r2SCAN meta-GGA gives Nb₂CrFe₃ (space group P6₃/mmc, No. 194) a unit-cell volume of 163.9 Å³ and a number of formula units Z of 2.